Calculated properties

Within r²SCAN+rVV10, CsP7(100) in Pbcm, no. 57 (terminated by P over 2 P) is found to have a mean tensile surface stress (τ11 + τ22)/2 of 0.2 N/m.

Within r²SCAN, the (01-12) surface of HgCd2O3 in R-3m (ending in Cd over O) is found to have a mean tensile surface stress (τ11 + τ22)/2 of -0.4 N/m.